Computed values

Compound; Symmetry; Method; Result
Fr5PaO5; C2/m; r²SCAN+rVV10; "average Bader volume of Fr 37.6 Å3; average Bader volume of Pa 17.5 Å3; average Bader volume of O 16.9 Å3"
C11H13N3O8; P-1; r²SCAN+rVV10; "average Bader volume of C 7.0 Å3; average Bader volume of H 4.1 Å3; average Bader volume of O 16.8 Å3; average Bader volume of N 15.3 Å3"
Mn4Pd7Au; P-1; DFT (r2SCAN); "average Bader volume of Mn 11.5 Å3; average Bader volume of Pd 16.8 Å3; average Bader volume of Au 17.9 Å3"
Ca6Ge2N; Fm-3m; DFT (r2SCAN); "average Bader volume of Ca 16.0 Å3; average Bader volume of Ge 51.1 Å3; average Bader volume of N 17.5 Å3"
Zr4NiZn; I422; DFT (r2SCAN); "average Bader volume of Zr 19.2 Å3; average Bader volume of Ni 19.1 Å3; average Bader volume of Zn 18.9 Å3"
Rb3Sr2BiO6; C2/m; DFT (r2SCAN); "average Bader volume of Rb 24.4 Å3; average Bader volume of Sr 17.3 Å3; average Bader volume of Bi 13.6 Å3; average Bader volume of O 16.5 Å3"
Ti9S2; I4_1/amd; DFT (r2SCAN); "average Bader volume of Ti 15.3 Å3; average Bader volume of S 19.7 Å3"
MgTiCu2; Fm-3m; DFT (r2SCAN); "average Bader volume of Mg 5.3 Å3; average Bader volume of Ti 11.5 Å3; average Bader volume of Cu 20.3 Å3"
BaFeRuO6; P312; r²SCAN+U; "average Bader volume of Ba 25.5 Å3; average Bader volume of Fe 7.5 Å3; average Bader volume of Ru 9.2 Å3; average Bader volume of O 14.9 Å3"
Pd6CuGa5; P2/m; DFT (r2SCAN); "average Bader volume of Pd 16.6 Å3; average Bader volume of Cu 11.6 Å3; average Bader volume of Ga 11.9 Å3"
K3Sc3SnSe8; R-3m; r²SCAN+rVV10; "average Bader volume of K 21.5 Å3; average Bader volume of Sc 10.8 Å3; average Bader volume of Sn 17.0 Å3; average Bader volume of Se 36.2 Å3"
Cs3TlSe3; C2/m; r²SCAN+rVV10; "average Bader volume of Cs 40.9 Å3; average Bader volume of Tl 26.1 Å3; average Bader volume of Se 44.5 Å3"
C16H18N4Na2O12V2; P-1; r²SCAN+rVV10; "average Bader volume of Na 9.0 Å3; average Bader volume of V 7.4 Å3; average Bader volume of C 9.4 Å3; average Bader volume of O 17.7 Å3; average Bader volume of N 13.3 Å3; average Bader volume of H 4.4 Å3"
Sr4OI6; P63mc; r²SCAN+rVV10; "average Bader volume of Sr 19.8 Å3; average Bader volume of O 18.1 Å3; average Bader volume of I 47.3 Å3"
Sr3Sc2TeO9; P-3m1; DFT (r2SCAN); "average Bader volume of Sr 16.7 Å3; average Bader volume of Sc 8.0 Å3; average Bader volume of Te 8.0 Å3; average Bader volume of O 13.8 Å3"
HfAgAuZn; F-43m; DFT (r2SCAN); "average Bader volume of Hf 14.1 Å3; average Bader volume of Ag 17.5 Å3; average Bader volume of Au 22.1 Å3; average Bader volume of Zn 15.3 Å3"
Mg4Ag3Ga4; C2/m; DFT (r2SCAN); "average Bader volume of Mg 6.7 Å3; average Bader volume of Ag 26.7 Å3; average Bader volume of Ga 23.1 Å3"
Y3AgIn5; P-62m; DFT (r2SCAN); "average Bader volume of Y 18.1 Å3; average Bader volume of Ag 24.1 Å3; average Bader volume of In 28.7 Å3"
Hg3CdS4; I-42m; r²SCAN+rVV10; "average Bader volume of Hg 25.1 Å3; average Bader volume of Cd 20.6 Å3; average Bader volume of S 26.9 Å3"
BaEr4Si5O17; P2_1/m; DFT (r2SCAN); "average Bader volume of Ba 24.9 Å3; average Bader volume of Er 13.0 Å3; average Bader volume of Si 2.8 Å3; average Bader volume of O 15.5 Å3"
CuCo2F6; P4_2/mnm; r²SCAN+U; "average Bader volume of Cu 8.9 Å3; average Bader volume of Co 9.2 Å3; average Bader volume of F 12.6 Å3"
PdS2; Pnnm; DFT (r2SCAN); "average Bader volume of Pd 16.1 Å3; average Bader volume of S 18.6 Å3"
Sr2CuIn; Amm2; DFT (r2SCAN); "average Bader volume of Sr 24.7 Å3; average Bader volume of Cu 36.0 Å3; average Bader volume of In 45.8 Å3"
Na4Ca2GeAs4; Cc; r²SCAN+rVV10; "average Bader volume of Na 10.7 Å3; average Bader volume of Ca 14.9 Å3; average Bader volume of Ge 17.8 Å3; average Bader volume of As 45.0 Å3"